Computed values

Crystal & Symmetry & Theory & Remark & Net magnetic moment [μB/formula unit] \\
\hline
Co4NiPd3Si4 & I-42m & DFT (LDA) & - & 0.45 \\
YCu3Ru4O12 & Im-3, No. 204 & DFT-r2SCAN & - & 4.0 \\
ErRhZn & Pnma, No. 62 & DFT-PBE & 4f moments left out & 0.00 \\
Ba2MgF6 & Fm-3m, No. 225 & r2SCAN0 & - & 0.00 \\
RbAg4Cu3F12 & Im-3 & r2SCAN+U & - & 4.0 \\
TaFeRh2 & P4/mmm, No. 123 & BEEF-vdW & - & 2.55 \\
CsYZnS3 & Cmcm, No. 63 & r2SCAN+rVV10 & - & 0.00 \\
LiNbSe2 & P6_3/mmc, No. 194 & HSE06+D3 & - & 0.00 \\